## TlClO2 (space group P-421m, No. 113)
r2SCAN+rVV10 results
total spin moment: 0.00 μB per formula unit

## EuVO2N (space group P4/mmm, No. 123)
r2SCAN results
net moment per formula unit: 6.73 μB

## Hg2SiOF6 (space group Fd-3m, No. 227)
r2SCAN results
total magnetic moment per formula unit: 0.00 μB

## magnesium mercury telluride Mg3HgTe4 (space group P-43m, No. 215)
r2SCAN+rVV10 results
net magnetic moment: 0.00 μB per formula unit

## spinel MgSc2Se4 (space group Fd-3m, No. 227)
r2SCAN results
total magnetic moment: 0.00 μB/formula unit

## lanthanum manganese titanium oxide LaMn3Ti4O12 (space group Im-3, No. 204)
r2SCAN+U results
total spin moment: 16.0 μB per formula unit

## Cr3MnB2 (space group Fdd2)
r2SCAN results
net moment: 1.37 μB/formula unit

## Rb2IrClBr5 (space group I4mm, No. 107)
LDA results
remark: doubtful: the smearing may have much effect on the result
total magnetic moment: 0.00 μB/formula unit

## rubidium thallium indium oxide Rb2TlInO4 (space group I-4, No. 82)
r2SCAN results
net magnetic moment per formula unit: 0.00 μB

## cesium chromium fluoride Cs2CrF4 (space group I4/mmm, No. 139)
HSE06 results
remark: not the ground state
magnetic moment: 0.00 μB/formula unit

## Y-Zn-Sn compound Y2Zn3Sn (space group P3m1, No. 156)
r2SCAN results
magnetic moment: 0.00 μB per formula unit

## sodium scandium titanium selenide Na3ScTi2Se6 (space group C2/m, No. 12)
r2SCAN results
magnetic moment per formula unit: 0.00 μB

## Co-Pt-Fe compound CoPtFe2 (space group P2/m, No. 10)
WC results
remark: another spin order may be lower
net moment: 7.39 μB/formula unit

## SrFe2(PO4)2 (space group P21/c, No. 14)
r2SCAN+U results
net magnetic moment per formula unit: 0.00 μB

## titanium manganese carbide Ti15MnC8 (space group R3m, No. 160)
r2SCAN results
remark: the magnetic order is undecided
magnetic moment: 0.00 μB/formula unit

## gadolinium molybdenum boride GdMoB3 (space group P21/m, No. 11)
PBE results
net moment per formula unit: 0.00 μB

## strontium gadolinium ruthenium oxide Sr2GdRuO6 (space group P21/c, No. 14)
r2SCAN results
net magnetic moment per formula unit: 0.00 μB

## Cu2Ge2Te3 (space group Cm, No. 8)
r2SCAN+rVV10 results
magnetic moment per formula unit: 0.00 μB

## sodium yttrium copper oxide NaYCu2O4 (space group Cmmm, No. 65)
r2SCAN+rVV10 results
total magnetic moment: 0.00 μB per formula unit

## BiVO4 (space group Ama2)
r2SCAN results
net magnetic moment: 0.00 μB/formula unit

## tungsten niobium vanadium oxide WNb2VO8 (space group Pm, No. 6)
PBEsol results
remark: doubtful; another spin order may be lower
total spin moment: 1.68 μB per formula unit

## cesium chromium oxide Cs3CrO4 (space group C2, No. 5)
r2SCAN+U results
total spin moment: 1.00 μB per formula unit

## SbFeO3 (space group P4mm, No. 99)
rSCAN results
remark: not the ground state
total magnetic moment: 5.01 μB per formula unit

## K2C7N10 (space group P1)
r2SCAN+rVV10 results
net moment: 0.00 μB per formula unit